CuRbTe3Ti (Pnna, orthorhombic) (gap: HSE06, wavelength: 589, thickness: 50) was studied in r²SCAN with independent particles and HSE06's gap, where its spread of the onset of absorption between polarisations equals 0.28 eV, its absorption coefficient at 589 nm equals 6.96 per μm, its limiting solar efficiency of a film 50 nm thick equals 15.0 % and its electronic permittivity by independent particles equals 7.05.